{"compound": "CuAu-type GaInP2", "system": "hole-type charge carriers", "method": "PBEsol on HSE06 bands+SOC", "conductivity effective mass m*a (300 K) [m0]": 0.43, "transport effective mass in the c direction at room temperature [m0]": 0.54}